* rhombohedral CdHgTeS [R3m, rhombohedral]: HSE06 + spin-orbit coupling undoped a-axis Seebeck coefficient at 900 K 10 μV/K, c-axis Seebeck coefficient α_c (undoped, T = 600 K) -172 μV/K, c-axis Seebeck coefficient α_c (undoped, T = 900 K) -179 μV/K
* cuprostibite (dicopper antimonide): r2SCAN + spin-orbit coupling (remark: The undoped crystal's own electrons and holes change the coefficient by 10 μV/K or more up to 10²¹ per cm³ at 300 K, up to 10²¹ at 600 K and up to 10²¹ at 900 K, and the second set's often at heavier doping and lower temperature too. Those values hang on the overlap, and on giving electrons and holes the same relaxation time. r2SCAN can close a real gap) undoped a-axis Seebeck coefficient at 300 K 2 μV/K, undoped a-axis Seebeck coefficient at 600 K 3 μV/K, undoped a-axis Seebeck coefficient at 900 K 5 μV/K, c-axis Seebeck coefficient α_c (undoped, T = 300 K) 2 μV/K, c-axis Seebeck coefficient α_c (undoped, T = 600 K) 3 μV/K, c-axis Seebeck coefficient α_c (undoped, T = 900 K) 5 μV/K